{"formula": "Ni4Cu3", "sg": "I4/mmm", "xc": "PBEsol", "unit-cell volume [Å³]": 151.3, "number of formula units Z": 2}
{"formula": "cubic TiV2O4", "sg": "Fd-3m", "xc": "r²SCAN+U", "unit-cell volume [Å³]": 618.8, "number of atoms in the cell": 56}
{"formula": "monoclinic BeSnF4", "sg": "P2_1/m", "xc": "r²SCAN", "unit-cell volume [Å³]": 173.2, "number of atoms in the cell": 12}
{"formula": "trigonal Ge5Si", "sg": "P3m1", "xc": "GFN1-xTB (tight binding)", "unit-cell volume [Å³]": 143.7, "number of formula units Z": 1}
{"formula": "cubic Zn3CdTe4", "sg": "P-43m", "xc": "bond-order (force field)", "unit-cell volume [Å³]": 232.0, "number of formula units Z": 1}
{"formula": "InGaBi2", "sg": "P3m1", "xc": "LDA", "unit-cell volume [Å³]": 134.1, "number of atoms in the cell": 4}
{"formula": "tetragonal NbRu3", "sg": "I4/mmm", "xc": "PBEsol", "unit-cell volume [Å³]": 114.6, "number of atoms in the cell": 8}
{"formula": "Mg2PdZn6", "sg": "C2/m", "xc": "r²SCAN", "unit-cell volume (Z = 2) [Å³]": 290.7}